Simulation summary

amorphous CaSiAlOxNy (Ca:Si:Al = 40:38:22, O:N = 67:33) by r2SCAN+rVV10 (remark: a learned potential made the glass; this method failed its lab check; its conductivities tend to be low) => harmonic (Allen-Feldman) thermal conductivity at 600 K 1.09 W/m·K
amorphous Ag0.05Si0.23Sb0.21Te0.51 by r2SCAN+rVV10 (remark: a learned potential made the glass; this method failed its lab check; its conductivities tend to be low) => harmonic (Allen-Feldman) thermal conductivity at 100 K 0.119 W/m·K, harmonic (Allen-Feldman) thermal conductivity at 150 K 0.123 W/m·K, harmonic (Allen-Feldman) thermal conductivity at 200 K 0.125 W/m·K, harmonic (Allen-Feldman) thermal conductivity at 250 K 0.126 W/m·K, harmonic (Allen-Feldman) thermal conductivity at 400 K 0.127 W/m·K, harmonic (Allen-Feldman) thermal conductivity at 500 K 0.127 W/m·K
amorphous Sn0.43Ge0.29In0.28O1.86 by r2SCAN+rVV10 (remark: a learned potential made the glass; this method failed its lab check; its conductivities tend to be low) => harmonic (Allen-Feldman) thermal conductivity at 600 K 0.849 W/m·K
amorphous La50Nb19Si17Bi14 oxide by r2SCAN+rVV10 (remark: a learned potential made the glass; this method failed its lab check; its conductivities tend to be low) => harmonic (Allen-Feldman) thermal conductivity at 600 K 0.703 W/m·K
amorphous Si52Al30Y18 oxide by r2SCAN+rVV10 (remark: a learned potential made the glass; this method failed its lab check; its conductivities tend to be low) => harmonic (Allen-Feldman) thermal conductivity at 600 K 1.09 W/m·K
amorphous Ta0.54Si0.25Zr0.21O2.27 by r2SCAN+rVV10 (remark: a learned potential made the glass; this method failed its lab check; its conductivities tend to be low) => harmonic (Allen-Feldman) thermal conductivity at 600 K 0.804 W/m·K
amorphous In66Al34 oxide by r2SCAN+rVV10 (remark: a learned potential made the glass; this method failed its lab check; its conductivities tend to be low) => harmonic (Allen-Feldman) thermal conductivity at 600 K 0.896 W/m·K
amorphous H-Si-C-N (30 at.% Si, 17 at.% C and 5 at.% N, balance H, density 2.214 g/cm³) by r2SCAN+rVV10 (remark: a learned potential made the glass; this method failed its lab check; its conductivities tend to be low) => harmonic (Allen-Feldman) thermal conductivity at 100 K 0.360 W/m·K, harmonic (Allen-Feldman) thermal conductivity at 150 K 0.527 W/m·K, harmonic (Allen-Feldman) thermal conductivity at 200 K 0.655 W/m·K, harmonic (Allen-Feldman) thermal conductivity at 250 K 0.758 W/m·K, harmonic (Allen-Feldman) thermal conductivity at 400 K 0.960 W/m·K, harmonic (Allen-Feldman) thermal conductivity at 500 K 1.04 W/m·K
amorphous Ta0.5Ti0.22Ge0.2Nb0.08O2.29 by r2SCAN+rVV10 (remark: a learned potential made the glass; this method failed its lab check; its conductivities tend to be low) => harmonic (Allen-Feldman) thermal conductivity at 600 K 0.794 W/m·K
amorphous Ta85W15 oxide by r2SCAN+rVV10 (remark: a learned potential made the glass; this method failed its lab check; its conductivities tend to be low) => harmonic (Allen-Feldman) thermal conductivity at 100 K 0.333 W/m·K, harmonic (Allen-Feldman) thermal conductivity at 150 K 0.438 W/m·K, harmonic (Allen-Feldman) thermal conductivity at 200 K 0.512 W/m·K, harmonic (Allen-Feldman) thermal conductivity at 250 K 0.565 W/m·K, harmonic (Allen-Feldman) thermal conductivity at 400 K 0.658 W/m·K, harmonic (Allen-Feldman) thermal conductivity at 500 K 0.690 W/m·K
amorphous Ge0.06As0.15S0.79 by r2SCAN+rVV10 (remark: a learned potential made the glass; this method failed its lab check; its conductivities tend to be low) => harmonic (Allen-Feldman) thermal conductivity at 600 K 0.169 W/m·K
amorphous Al0.53Ge0.36Sr0.11O1.625 by r2SCAN+rVV10 (remark: a learned potential made the glass; this method failed its lab check; its conductivities tend to be low) => harmonic (Allen-Feldman) thermal conductivity at 600 K 1.02 W/m·K
amorphous Ge0.05Te0.47S0.48 by r2SCAN+rVV10 (remark: a learned potential made the glass; this method failed its lab check; its conductivities tend to be low) => harmonic (Allen-Feldman) thermal conductivity at 600 K 0.151 W/m·K
amorphous Si0.31Te0.05Se0.64 by r2SCAN+rVV10 (remark: a learned potential made the glass; this method failed its lab check; its conductivities tend to be low) => harmonic (Allen-Feldman) thermal conductivity at 600 K 0.156 W/m·K
amorphous Al0.78Ta0.14Zr0.08O1.68 by r2SCAN+rVV10 (remark: a learned potential made the glass; this method failed its lab check; its conductivities tend to be low) => harmonic (Allen-Feldman) thermal conductivity at 100 K 0.449 W/m·K, harmonic (Allen-Feldman) thermal conductivity at 150 K 0.703 W/m·K, harmonic (Allen-Feldman) thermal conductivity at 200 K 0.901 W/m·K, harmonic (Allen-Feldman) thermal conductivity at 250 K 1.05 W/m·K, harmonic (Allen-Feldman) thermal conductivity at 400 K 1.30 W/m·K, harmonic (Allen-Feldman) thermal conductivity at 500 K 1.38 W/m·K
amorphous Si0.66Y0.23P0.11O1.94 by r2SCAN+rVV10 (remark: a learned potential made the glass; this method failed its lab check; its conductivities tend to be low) => harmonic (Allen-Feldman) thermal conductivity at 600 K 0.857 W/m·K